Simulation summary

Within r2SCAN, Na2LiInBr2Cl4 [P1] (+1.6% uniaxial strain along [100], other dimensions held) is found to have a mean distance to the nearest neighbour of 2.602 Å, a shortest distance from Br to its first shell of neighbours of 2.635 Å and a longest distance from Br to its first shell of neighbours of 3.081 Å.